Compound, Symmetry, Theory, Remark, Result
Zr3NiGe3 (zirconium nickel germanide), C2/m, DFT (r2SCAN), -, magnetic moment per formula unit 0.00 μB
ScCoSi, P4/nmm, DFT (r2SCAN), the magnetic order is undecided, magnetic moment 0.00 μB/formula unit